HSE gives Sc2VPO8 (I-4m2) (at 1.5 GPa) a volume change of -0.917 %.
r2SCAN+rVV10 with HSE06 band edges predicts that a Ba3SnO(110) [Pm-3m] contact on PtO2(010) [Pnnm] (remark: this method failed a lab check: a barrier's change between two metals on one substrate) has an electron injection barrier of 1.10 eV and a hole injection barrier of 1.01 eV.
DD-r2SCANH gives rhombohedral Li4Mg3O5 (R-3m, rhombohedral) a theoretical band gap of 8.65 eV.
r2SCAN+rVV10 gives rhombohedral Y8BiAs3Te4 (R-3m, rhombohedral) a magnitude of the As quadrupole coupling constant of 6.40 MHz and a highest ν_NQR(As) of 3.63 MHz.
r²SCAN gives monoclinic GeSiON2 (Cm, monoclinic) a clamped-ion dielectric permittivity ε(∞) of 3.51, an ionic permittivity of 3.00, a refractive index n of 1.87, a birefringence of 0.107, a sub-bandgap reflectance of 0.092 and a high-frequency polarizability α_∞ of 6.92 Å³ per formula unit.
HSE gives a (001)-oriented surface of orthorhombic VCr3 (Cmcm, orthorhombic) (8.1 Å thick film) an electronic DOS in a window of about ±0.2 eV centered on the Fermi energy of 0.684 states/eV per atom.
r²SCAN predicts that Mg5Si2O8F2 (P21/c) (at 600 K) has a κ_L,a of 4.3 W m-1 K-1, a κ_lat (b axis) of 5.7 W m-1 K-1 and a lattice thermal conductivity along [001] of 4.0 W m-1 K-1.
r2SCAN shifted to the HSE06 gap predicts that monoclinic Ca(O2)Br (C2/m, monoclinic) has a refractive index at 4° from [001] at a wavelength of 589 nm of 1.76, an index of refraction for b-polarized light (589 nm) of 1.86 and a refractive index (589 nm, nearly ⊥ bc plane) of 1.87.
HSE06 + spin-orbit coupling predicts that electrons in Cd3BeSe4 (P-43m) has a thermoelectric power (TEP) at 300 K with doping of 1e+18 per cubic centimetre of -251 μV K⁻¹, a thermoelectric power (TEP) at 300 K with doping of 1e+19 per cubic centimetre of -92 μV K⁻¹ and a thermoelectric power (TEP) at 300 K with doping of 1e+20 per cubic centimetre of -24 μV K⁻¹.
r²SCAN predicts that cubic Ba2SmSbO6 (Fm-3m, cubic) has a Ba 5p electron count per atom (filled states) of 5.9, a barycentre of the filled part of the Ba 5p band referenced to the valence band edge E_v of -10.85 eV, a Sm 5d electron count per atom (filled states) of 1.5, a barycentre of the filled part of the Sm 5d band referenced to the valence band edge E_v of -2.40 eV, a Sb 5s electron count per atom (filled states) of 0.7 and a barycentre of the filled part of the Sb 5s band referenced to the valence band edge E_v of -7.09 eV.
GGA-PBEsol predicts that orthorhombic ZnNi5 (Cmmm, orthorhombic) has a magnetic moment of 0.32 Bohr magnetons per atom.
r²SCAN predicts that rhombohedral Zn4FeSe5 (R3m, rhombohedral) has an avg. Bader vol. (Zn) of 14.6 Å3, an avg. Bader vol. (Fe) of 14.7 Å3 and an avg. Bader vol. (Se) of 30.8 Å3.
r2SCAN+rVV10 with HSE06 band edges predicts that an Os(0001) [P63/mmc] contact on K2HgO2(110) [I4/mmm] (remark: this method failed a lab check: a barrier's change between two metals on one substrate) has an electron injection barrier of 0.44 eV and a hole injection barrier of 2.85 eV.
r²SCAN gives orthorhombic ordered Sr0.5Ca1.5Si (Pmc21, orthorhombic) a bulk modulus K of 38 GPa.
r²SCAN predicts that rhombohedral La3Pt8Sn (R3m, rhombohedral) has a formation energy of -1.00 eV/atom.
r²SCAN predicts that Sc3RhGa5 (Amm2) has an elastic modulus c11 of 165 GPa, an elastic modulus c12 of 49.3 GPa, an elastic modulus c13 of 75.4 GPa, an elastic modulus c22 of 181 GPa, an elastic modulus c23 of 63.3 GPa and an elastic modulus c33 of 201 GPa.
r2SCAN+D3(BJ)-ATM+SOC gives Zr4S5Se3 (Pm) a theoretical smallest valence-to-conduction band gap at the same k-point of 0.905 eV.
r2SCAN+rVV10 shifted to the HSE06 gap predicts that rhombohedral MgSe (R3m, rhombohedral) has a direct absorption onset at α = 1 μm⁻¹ of 3.72 eV, a theoretical energy difference ΔE (absorption onset minus band gap) of 0.05 eV, a direct absorption onset at α = 10 μm⁻¹ of 4.83 eV, a coefficient of direct absorption for 589 nm light of 0.00 per μm and an ideal solar cell efficiency for a 0.5 μm thick absorber with direct absorption only of 0.5 %.
r2SCAN shifted to the HSE06 gap gives orthorhombic Ba3WO5Br2 (Cmcm, orthorhombic) a refractive index for 589 nm light polarised parallel to the a-axis of 1.91, an index of refraction for b-polarized light (589 nm) of 1.88 and a c-axis refractive index at 589 nm of 1.92.
HSE06 + spin-orbit coupling gives the junction between Hg0.375Mg0.625S0.9375Se0.0625 and Zn0.125Cd0.875S grown on Zn0.5625Mg0.4375Se(001) a conduction band discontinuity ΔE_c (positive if higher in Zn0.125Cd0.875S) of -0.0632 eV, a valence band discontinuity ΔE_v (positive if higher in Hg0.375Mg0.625S0.9375Se0.0625) of -0.0690 eV, a theoretical bandgap of Hg0.375Mg0.625S0.9375Se0.0625 of 2.32 eV and a theoretical bandgap of Zn0.125Cd0.875S of 2.19 eV.
r2SCAN+rVV10 gives rhombohedral Sm2SiAt2 (R-3m, rhombohedral) (remark: 4f levels left out) an energy above the convex hull of 0.0 meV atom⁻¹, a mass per unit volume of 7.08 g/cm3 and a ΔE_f with SOC of -1.119 eV/atom.
GGA-PBEsol predicts that RuPt2Ag (P4/mmm) has a wavenumber of the lowest-lying optical phonon at the Brillouin zone centre (negative if imaginary) of 87.33 cm-1, a phonon resistivity ρ_ph perpendicular to c at T = 300 K of 11.68 μΩ·cm, a c-axis electron-phonon resistivity at 300 K of 17.01 μΩ·cm, a dimensionless electron–phonon coupling λ_el-ph of 0.415 and an electronic MFP λ_e (T = 300 K) of 6.485 nm.
r2SCAN shifted to the HSE06 gap predicts that hexagonal Nd(OH)3 has a refractive index perpendicular to the c axis at 589 nm of 1.75 and a c-axis refractive index at 589 nm of 1.78.
r²SCAN predicts that tetragonal FrTcF8 (P4/nmm, tetragonal) has a nearest-neighbour Tc–F distance of 1.89 Å and a nearest-neighbour Fr–F distance of 3.23 Å.